Calculated properties

When La2FeGaC (P4/mmm) is calculated with DFT (PBEsol), the elastic constant C$_{13}$ is 35.49 GPa, the elastic constant C$_{33}$ is 280.4 GPa, the elastic constant C$_{44}$ is 34.93 GPa, the maximum spin magnetic moment on a single atom is 0.509 μB, the isotropic Poisson ratio (VRH) is 0.300 and the v$_L$ (polycrystal) is 4.678 km s⁻¹.
When tetragonal CdAs$_2$ (cadmium diarsenide) (I4$_1$22, no. 98) (uniaxially strained by -2.25% along [110]) is calculated with DFT (PBEsol), the lowest Γ-point phonon frequency excluding acoustic modes (imaginary reported as negative) is 46.70 cm⁻¹.